Calculated properties

DFT-r2SCAN predicts that CaAg3Zn8 [P3m1] has an E_f of -0.11 eV atom⁻¹. DFT-r2SCAN gives La2MgCo [C2/m] an E_f of -0.02 eV atom⁻¹. DFT-r2SCAN predicts that zircon-type ScAsO4 [I41/amd] has an E_f of -2.47 eV atom⁻¹. r²SCAN+rVV10 gives triclinic C8H15N3O2S [P-1, #2] an E_f of -0.30 eV atom⁻¹. DFT-r2SCAN gives hexagonal HfSe [P-6m2, #187] an E_f of -1.33 eV atom⁻¹. r²SCAN+rVV10 predicts that orthorhombic HfP2S6 [Fdd2, #43] has an E_f of -0.78 eV atom⁻¹. DFT-r2SCAN predicts that Li3CdGa [P21/m] has an E_f of -0.29 eV atom⁻¹. SevenNet-0 (machine-learned potential) predicts that monoclinic PtCo3Ge4 [C2/m, #12] has an E_f of -0.30 eV atom⁻¹.